{"compound": "AgAl₂Zn₂", "space_group": "R3̄m", "method": "r²SCAN", "shear modulus [GPa]": 39.3, "Young's modulus [GPa]": 104, "Poisson ratio": 0.32, "density [g/cm³]": 6.24, "hydrostatic bulk modulus [GPa]": 96.9, "universal anisotropy index": 0.51}
{"compound": "ordered BeGeAs₀.₅P₁.₅", "space_group": "C2", "system": "C_P, site 2b, x/a = 0, y/b = 0.78, z/c = 0.5", "method": "DD-RSH-CAM", "transition level above valence band (0/-1) [eV]": 0.04, "transition level below conduction band (0/-1) [eV]": 1.49}
{"compound": "Sc8Ni3", "space_group": "C2/m", "method": "r²SCAN", "nearest neighbours (Sc–Ni) [Å]": 2.50}
{"compound": "Ga₄La₃Zn₄", "space_group": "Immm", "method": "r²SCAN", "mean Bader basin volume (La) [Å³]": 23.9, "mean Bader basin volume (Zn) [Å³]": 19.4, "mean Bader basin volume (Ga) [Å³]": 22.8}